Computed values

| Formula | Space group | Theory | Remark | Result |
|---|---|---|---|---|
| MoVSe4 (molybdenum vanadium selenide) | #187 | LDA | - | net moment 0.76 μB/formula unit |
| Sr3Co2O5Cl2 | Imm2 | r²SCAN+U+rVV10 | - | net magnetic moment 0.00 μB/formula unit |
| MgSiO2(CO3) | #5 | r²SCAN+rVV10 | - | magnetic moment 0.00 μB/formula unit |
| intermetallic BaPt4Al4 | #129 | r²SCAN | - | magnetic moment 0.00 μB/formula unit |
| YZn2MoO6 (yttrium zinc molybdenum oxide) | #1 | r²SCAN | - | net magnetic moment 0.23 μB/formula unit |
| BaLu2NiO5 | Immm | r²SCAN | other calculations of this phase find no net moment | total magnetic moment per formula unit 2.00 μB |
| Cr2AlNbSe6 (chromium aluminum niobium selenide) | #146 | PBEsol | another spin order may be lower | magnetic moment 4.04 μB per formula unit |
| intermetallic GdNiAl3 | #62 | PBE+U | another spin order may be lower | magnetic moment 7.33 μB/formula unit |
| scheelite-type silver perrhenate | - | r²SCAN+rVV10 | - | magnetic moment per formula unit 0.00 μB |
| intermetallic Fe7Co2 | #164 | optPBE-vdW | - | magnetic moment per formula unit 20.35 μB |
| NH4In4IBr4 | #11 | r²SCAN+rVV10 | - | net moment 0.00 μB/formula unit |
| K3MnF6 (potassium manganese fluoride) | #2 | r²SCAN | another spin order may be lower | total magnetic moment 4.0 μB per formula unit |
| K3NaO2 (potassium sodium oxide) | #115 | r²SCAN | - | total spin moment 0.00 μB/formula unit |
| V4As3 (vanadium arsenide) | #63 | PBEsol | - | total spin moment 0.00 μB/formula unit |
| Au3In20VSe32 (gold indium vanadium selenide) | #8 | r²SCAN+rVV10 | the magnetic order is undecided | total magnetization per formula unit 3.02 Bohr magnetons |
| KSr2PuO6 (potassium strontium plutonium oxide) | #14 | r²SCAN+U | - | total magnetic moment 1.0 μB per formula unit |
| Sr2La2CdZnTl2 | #115 | r²SCAN | - | total magnetic moment 0.00 μB/formula unit |
| MgFe3O4 (magnesium iron oxide) | #221 | mBEEF | another spin order may be lower | magnetic moment per formula unit 12.0 μB |
| Sb2RuAlO6 | #12 | r²SCAN | another spin order may be lower | net moment 1.01 μB/formula unit |
| Rb6HgS4 (rubidium mercury sulfide) | #186 | r²SCAN+rVV10 | - | net magnetic moment 0.00 μB/formula unit |
| Cs2SeF6 | #225 | r²SCAN+rVV10 | - | magnetic moment 0.00 μB per formula unit |
| O3-lithium titanium disulfide | - | PW91 | doubtful | magnetic moment per formula unit 0.00 μB |
| Li2HgSiSe4 | #31 | r²SCAN+rVV10 | - | magnetic moment per formula unit 0.00 μB |
| orthorhombic tin monoselenide | #62 | optB86b-vdW | - | magnetic moment 0.00 μB/formula unit |
| RaPdH3 | I4/mmm | r²SCAN | - | total spin moment 0.00 μB per formula unit |
| CaGeVO4 | #62 | r²SCAN+U | - | total magnetic moment 0.00 μB/formula unit |
| La2SeCl2F2 | #166 | r²SCAN+rVV10 | - | total magnetic moment per formula unit 0.00 μB |
| intermetallic ReNi2Pd2Cu3 | #99 | WC | another spin order may be lower | net magnetic moment 1.56 μB per formula unit |
| rubidium acetylide (Rb2C2) | #189 | r²SCAN | - | magnetic moment per formula unit 0.00 μB |
| Mo2Si (molybdenum silicide) | #140 | r²SCAN | - | total magnetic moment 0.00 μB per formula unit |
| KRhF6 (potassium rhodium fluoride) | #148 | r²SCAN | other calculations of this phase find no net moment | magnetic moment per formula unit 2.0 μB |
| Mg2ScSbO6 | #146 | r²SCAN | - | total spin moment per formula unit 0.00 μB |